1. PbPdO3 (space group R-3): HSE06+D3 total magnetic moment 0.00 μB/formula unit
2. silver copper palladium fluoride (Ag$_{2}$CuPdF$_{6}$) (space group No. 14): r²SCAN+U net moment per formula unit 0.00 μB
3. Sr3Ni7Si4 (space group P63/mmc): r²SCAN+rVV10 net moment 0.00 μB/formula unit
4. strontium iridium copper oxide (SrIrCuO$_{5}$) (space group No. 15): r²SCAN (remark: other calculations of this phase find no net moment) total magnetic moment 2.01 μB per formula unit
5. chromium tungsten boride (CrWB$_{4}$) (space group No. 191): PBEsol (remark: other calculations of this phase find no net moment) net magnetic moment 1.24 μB per formula unit
6. copper niobium fluoride (CuNb$_{2}$F$_{14}$) (space group No. 5): r²SCAN+rVV10 (remark: the magnetic order is undecided) total magnetic moment per formula unit 1.00 μB
7. Th$_{4}$GeSi (space group No. 97): r²SCAN net magnetic moment 0.00 μB per formula unit
8. MgGa intermetallic (space group No. 88): r²SCAN magnetic moment per formula unit 0.00 μB
9. Mg$_{2}$Ba$_{6}$Li$_{4}$NF$_{17}$ (space group No. 123): r²SCAN magnetic moment 0.00 μB/formula unit
10. Cu$_{2}$AuAl intermetallic (space group No. 129): r²SCAN total magnetic moment 0.00 μB/formula unit
11. bismuth vanadium telluride (Bi$_{2}$VTe$_{5}$) (space group No. 12): r²SCAN+rVV10 total magnetic moment 0.00 μB per formula unit
12. AlGaMg$_{2}$BaN$_{4}$ (space group No. 82): r²SCAN magnetic moment per formula unit 0.00 μB
13. CoRu$_{2}$ intermetallic (space group No. 225): r²SCAN (remark: another spin order may be lower) total magnetic moment 2.11 μB/formula unit
14. D019 Co$_{3}$W (space group No. 194): WC (remark: other calculations of this phase find no net moment) magnetic moment per formula unit 0.85 μB
15. strontium iron tantalum oxide (Sr$_{2}$FeTaO$_{6}$) (space group No. 123): SCAN (remark: other calculations of this phase find no net moment) total magnetic moment 4.70 μB per formula unit
16. Sr31Mg16Sb32 (space group Cm): r²SCAN net magnetic moment 0.00 μB/formula unit
17. neodymium lutetium scandium oxide (NdLuSc$_{2}$O$_{6}$) (space group No. 73): r²SCAN (remark: 4f moments left out) total magnetic moment 0.00 μB per formula unit
18. Ti4Cr2CN (space group P-3m1): PBEsol (remark: another spin order may be lower) total magnetic moment 4.03 μB/formula unit
19. La$_{4}$Sb$_{3}$F$_{3}$ (space group No. 166): r²SCAN+rVV10 total magnetic moment 0.00 μB per formula unit
20. Fe2NiPt (space group P4/mmm): r²SCAN magnetic moment 7.14 μB per formula unit
21. La3Si2 (space group P4/mbm): revTPSS total magnetic moment per formula unit 0.00 μB
22. yttrium copper germanide (YCu$_{4}$Ge$_{2}$) (space group No. 136): r²SCAN total spin moment per formula unit 0.00 μB
23. Cu7Sb (space group I4/mmm): r²SCAN magnetic moment 0.00 μB per formula unit
24. TiPtIn intermetallic (space group No. 189): r²SCAN net magnetic moment 0.49 μB per formula unit
25. indium tin telluride (In$_{2}$SnTe$_{3}$) (space group No. 71): r²SCAN+rVV10 net moment 0.00 μB/formula unit
26. yttrium gallium sulfide (Y$_{4}$GaS$_{3}$) (space group No. 139): r²SCAN total magnetic moment per formula unit 0.00 μB
27. gadolinium uranium nitride (Gd$_{3}$UN$_{4}$) (space group No. 139): r²SCAN (remark: the magnetic order is undecided) net moment per formula unit 0.00 μB
28. potassium palladium chloride (K$_{2}$PdCl$_{4}$) (space group No. 123): HSE06+D3 total spin moment 0.00 μB per formula unit
29. calcium iron vanadium oxide (Ca$_{2}$Fe$_{2}$VO$_{8}$) (space group No. 1): r²SCAN total magnetic moment per formula unit 0.00 μB
30. Sr4Zn3Ga (space group Pmm2): r²SCAN net moment per formula unit 0.73 μB
31. Nb$_{3}$Mn$_{5}$Co$_{3}$Zn intermetallic (space group No. 156): r²SCAN (remark: doubtful; another spin order may be lower) magnetic moment per formula unit 2.33 μB
32. MgAl$_{4}$ intermetallic (space group No. 194): r²SCAN+rVV10 total magnetic moment per formula unit 0.00 μB